Computed values

SiO₂ (silicon(IV) oxide) (space group Cc) / r2SCAN, of the electrons alone, at long wavelengths / double refraction: 0.004 / index of refraction (n): 1.481 [experimental value: size of the birefringence 0.004 (tridymite (monoclinic), at 589 nm), refractive index 1.47 (tridymite, at 589 nm, average over directions)]
tetragonal thallium indium telluride (space group I4/mcm) / r2SCAN, of the electrons alone, at long wavelengths / double refraction: 0.190 / index of refraction (n): 3.350
Ba₂Cl₂Se (space group I4/mmm) / r2SCAN, of the electrons alone / double refraction: 0.048 / index of refraction (n): 2.117
GaSe₆Sn₂Tl (space group P1) / r2SCAN, of the electrons alone / double refraction: 0.112 / index of refraction (n): 2.661
BeBrCl (space group C2/m) / r2SCAN, of the electrons alone, at long wavelengths / double refraction: 0.122 / index of refraction (n): 1.671
Na2BaAg2Se3 (space group P-4m2) / r2SCAN, of the electrons alone, at long wavelengths / double refraction: 0.128 / index of refraction (n): 2.532
IO₂Ta (space group Cm) / r2SCAN, of the electrons alone, at long wavelengths / double refraction: 0.247 / index of refraction (n): 2.429
CNbO₄ (space group Cmm2) / r2SCAN, of the electrons alone / double refraction: 0.182 / index of refraction (n): 1.930
Hg₃S₄Tl₂ (space group C2/c) / r2SCAN, of the electrons alone, at long wavelengths / double refraction: 0.255 / index of refraction (n): 2.890
CsTa(BO3)2 (space group R-3m) / HSE06, of the electrons alone, at long wavelengths / double refraction: 0.195 / index of refraction (n): 1.726
C₄Cl₂Hg₂N₄Zn₃ (space group Cm) / r2SCAN, of the electrons alone, at long wavelengths / double refraction: 0.542 / index of refraction (n): 1.734
monoclinic lithium metaborate / r2SCAN, of the electrons alone, at long wavelengths / double refraction: 0.114 / index of refraction (n): 1.597
tetragonal BaC2 (space group I4/mmm) / HSE06, of the electrons alone, at long wavelengths / double refraction: 0.120 / index of refraction (n): 1.796
Cs₂K₈O₂₀U₅ (space group I4/mmm) / r2SCAN, of the electrons alone, at long wavelengths / double refraction: 0.233 / index of refraction (n): 1.909
NaAlP₂O₇ (sodium aluminium diphosphate) (space group P2₁/c) / r2SCAN, of the electrons alone, at long wavelengths / double refraction: 0.018 / index of refraction (n): 1.566
Li2GeTe2 (space group P-3m1) / r2SCAN, of the electrons alone, at long wavelengths / double refraction: 1.151 / index of refraction (n): 3.690
GeS (space group P213) / r2SCAN, of the electrons alone, at long wavelengths / double refraction: 0.000 / index of refraction (n): 3.072 [experimental value: GeS (Pnma): refractive index 3.5 (single crystal, 298 K, zero-frequency limit, electronic part only)]
Li4BN2(N3) (space group Cmmm) / HSE06, of the electrons alone, at long wavelengths / double refraction: 0.404 / index of refraction (n): 1.636
NiP₄Si₅ (space group I4̄) / r2SCAN, of the electrons alone, at long wavelengths / double refraction: 0.038 / index of refraction (n): 4.014
CsIO₆Sb₄ (space group P6/mmm) / r2SCAN, of the electrons alone, at long wavelengths / double refraction: 0.364 / index of refraction (n): 2.025
S₆Ti₂Zr (space group R3̄) / r2SCAN, of the electrons alone, at long wavelengths / double refraction: 1.238 / index of refraction (n): 3.496
I₂Mg₉Se₈ (space group P4̄m2) / r2SCAN, of the electrons alone, at long wavelengths / double refraction: 0.013 / index of refraction (n): 2.015
calcium metaborate(I) / HSE06, of the electrons alone, at long wavelengths / double refraction: 0.128 / index of refraction (n): 1.616
Ag₂I₄Sr (space group I422) / r2SCAN, of the electrons alone / double refraction: 0.147 / index of refraction (n): 2.166